Calculated properties

* La₄SiTe₂S [P2/m]: r2SCAN+rVV10 interband imaginary permittivity ε″ at 3 eV 6.9, interband imaginary permittivity ε″ at 5 eV 8.3
* Nb2S [P4/nmm], +3% uniaxial strain along [110], other dimensions held: rVV10 (remark: without LO-TO splitting) maximum zone-center phonon frequency (no LO-TO splitting) 299 cm^-1